First-principles data

Im-3m Li(110) on Fm-3m LaMg3(110) by r²SCAN+rVV10 => work per unit area to separate the interface into two free surfaces 1.28 J/m², minimum interfacial distance 2.88 Å, work function of Li minus that of LaMg<sub>3</sub> -0.373 eV
Pm-3m ScPd3(100) on P63/mmc Ti2AlN(0001) by r²SCAN+rVV10 => work per unit area to separate the interface into two free surfaces 4.74 J/m², minimum interfacial distance 2.38 Å, work function of ScPd<sub>3</sub> minus that of Ti<sub>2</sub>AlN -0.100 eV